Computed values

r2SCAN+rVV10, harmonic, at constant volume run on CaPtGe2Te6 (R-3m) finished: harmonic heat capacity at 298 K by r2SCAN = 243 J/(mol K)
r2SCAN, harmonic, at constant volume run on NaAlSe2 (I4/mcm), element: Na finished: harmonic heat capacity at 298 K by r2SCAN = 92.4 J/(mol K)
r2SCAN, harmonic, at constant volume run on PdIn (Pm-3m) finished: harmonic heat capacity at 298 K by r2SCAN = 48.8 J/(mol K)
r2SCAN, harmonic, at constant volume run on ScAsS (P2₁/m) finished: harmonic heat capacity at 298 K by r2SCAN = 69.0 J/(mol K)
r2SCAN+rVV10, harmonic, at constant volume run on Sc3SbTe2 (Immm) finished: harmonic heat capacity at 298 K by r2SCAN = 143.4 J/(mol K)
r2SCAN, harmonic, at constant volume run on CeNiGa (P-62m) finished: harmonic heat capacity at 298 K by r2SCAN = 72.0 J/(mol K)
r2SCAN+rVV10, harmonic, at constant volume run on RbSn₃As₃ (Pnma) finished: harmonic heat capacity at 298 K by r2SCAN = 168.0 J/(mol K)
r2SCAN, harmonic, at constant volume run on ScGe2 (Cmcm) finished: harmonic heat capacity at 298 K by r2SCAN = 70.5 J/(mol K)
r2SCAN, harmonic, at constant volume run on calcium pyroantimonate (Ca2Sb2O7) (Fd-3m) finished: harmonic heat capacity at 298 K by r2SCAN = 207 J/(mol K)
r2SCAN, harmonic, at constant volume run on La₂GdO₃ (P-3m1) finished: harmonic heat capacity at 298 K by r2SCAN = 133.8 J/(mol K)
r2SCAN, harmonic, at constant volume run on Sc₅Ge₄ (Cmce) finished: harmonic heat capacity at 298 K by r2SCAN = 210.6 J/(mol K)
r2SCAN, harmonic, at constant volume run on FeBe₃ (Pm-3m) finished: harmonic heat capacity at 298 K by r2SCAN = 68.8 J/(mol K)
r2SCAN, harmonic, at constant volume run on Ca₂Ga₂S₅ (Pbca) finished: harmonic heat capacity at 298 K by r2SCAN = 203.4 J/(mol K)
r2SCAN, harmonic, at constant volume run on Y2RhSi (Amm2) finished: harmonic heat capacity at 298 K by r2SCAN = 94.4 J/(mol K)
r2SCAN, harmonic, at constant volume run on LaGeBi (Cmcm) finished: harmonic heat capacity at 298 K by r2SCAN = 73.2 J/(mol K)
r2SCAN, harmonic, at constant volume run on Ti2ReIr (Fm-3m) finished: harmonic heat capacity at 298 K by r2SCAN = 90.8 J/(mol K)
r2SCAN, harmonic, at constant volume run on SnNbS₂ (P6₃/mmc) finished: harmonic heat capacity at 298 K by r2SCAN = 89.2 J/(mol K)
r2SCAN, harmonic, at constant volume run on yttrium oxytungstate (Y2WO6) (P4₂/mnm) finished: harmonic heat capacity at 298 K by r2SCAN = 173.7 J/(mol K)
r2SCAN, harmonic, at constant volume run on AlF3 (P6322) finished: harmonic heat capacity at 298 K by r2SCAN = 73.2 J/(mol K); vs experiment: AlF3 (α, R-3c): heat capacity 74.85 J/(mol K) (298 K)
r2SCAN, harmonic, at constant volume run on Hf₃GeO₈ (I-42m) finished: harmonic heat capacity at 298 K by r2SCAN = 220 J/(mol K)
r2SCAN+rVV10, harmonic, at constant volume run on PtSnSi (R-3m) finished: harmonic heat capacity at 298 K by r2SCAN = 69.3 J/(mol K)
r2SCAN, harmonic, at constant volume run on sodalite-type Ca₄Al₆O₁₂Te finished: harmonic heat capacity at 298 K by r2SCAN = 407 J/(mol K)
r2SCAN, harmonic, at constant volume run on CoAlO₃ (R3c) finished: harmonic heat capacity at 298 K by r2SCAN = 79.5 J/(mol K)
r2SCAN, harmonic, at constant volume run on ScNi2Ge (Fm-3m) finished: harmonic heat capacity at 298 K by r2SCAN = 94.0 J/(mol K)
r2SCAN, harmonic, at constant volume run on MnRu2Ga3 (P-3m1) finished: harmonic heat capacity at 298 K by r2SCAN = 140.4 J/(mol K)
r2SCAN+rVV10, harmonic, at constant volume run on terbium oxyselenide (Tb2O2Se) (P-3m1) finished: harmonic heat capacity at 298 K by r2SCAN = 107.5 J/(mol K)
r2SCAN+rVV10, harmonic, at constant volume run on MgZnS2 (Pmn21) finished: harmonic heat capacity at 298 K by r2SCAN = 88.4 J/(mol K)
r2SCAN, harmonic, at constant volume run on Cu2AlBS4 (I-4) finished: harmonic heat capacity at 298 K by r2SCAN = 164.0 J/(mol K)
r2SCAN+rVV10, harmonic, at constant volume run on CuBe2GaTe4 (I-42m) finished: harmonic heat capacity at 298 K by r2SCAN = 179.2 J/(mol K)
r2SCAN, harmonic, at constant volume run on NiAs-type ScTe (P63/mmc) finished: harmonic heat capacity at 298 K by r2SCAN = 47.8 J/(mol K)
r2SCAN, harmonic, at constant volume run on ScHf₃N₂ (P-3m1) finished: harmonic heat capacity at 298 K by r2SCAN = 127.2 J/(mol K)
r2SCAN, harmonic, at constant volume run on strontium germanate (SrGeO3) (Pm-3m) finished: harmonic heat capacity at 298 K by r2SCAN = 99.0 J/(mol K)